[measured] FeF3 (Fd-3m, pyrochlore, for Fe): ordered moment = 3.32 μB
[measured] CeRu2Al10 (YbFe2Al10 type, approximate value, below 27 K, for Ce, along c): ordered moment = 0.3 μB
[measured] UP0.70Se0.30 (for U, 4.2 K): ordered moment = 1.46 μB
[measured] Fe3P (I-4, Fe3P type, Fe(III) site, for Fe): ordered moment = 1.25 μB
[measured] Tb3Fe5O12 (garnet, site C'1, for Tb, 208 K): ordered moment = 1.75 μB
[measured] Co3O4 (spinel, tetrahedral Co2+ site, for Co, 4.2 K): ordered moment = 3.26 μB
[measured] FePt0.5Ir0.5 (powder, for Fe): ordered moment = 3 μB
[measured] Mn (α, site III2, noncollinear antiferromagnetic state, Freeman-Watson form factor, for Mn): ordered moment = 0.48 μB